- C5H8S2 (P2_1/c): r2SCAN+rVV10 electron effective mass for density of states calculations 5.4 m_e, effective density of states at the conduction band edge at 300 K 3.2e+20 cm^-3, E_CB2 − E_CB1 0.00 eV, effective mass of holes 7.1 m_e, m*_DOS,h 8.1 m_e, hole effective density of states (Nv) at 300 K 5.8e+20 cm^-3
- AgHg2GaS4 (I-42m), S vacancy, in the growth that favours it most: r2SCAN with HSE06 band edges (remark: further charges may be stable) energy of formation for net charge +2 with the electron chemical potential at the VBM -0.25 eV, energy of formation for net charge 0 with the electron chemical potential at the VBM 1.14 eV
- Au1 Ni3 Sn4 Y2 (P-4m2): r²SCAN atomic volume 20.0 Å3/atom
- Ca1 Cu4 O6 Pb1 (P2_1/m): SevenNet-l3i5 (machine-learned potential) modulus of rigidity (Hill average) 21.06 GPa, Hill-averaged Young's modulus 56.34 GPa, ν_VRH 0.337, speed of sound (longitudinal, polycrystalline) 3.742 km s⁻¹, polycrystalline transverse sound velocity 1.854 km s⁻¹, Debye temperature from elastic wave velocities 260.2 K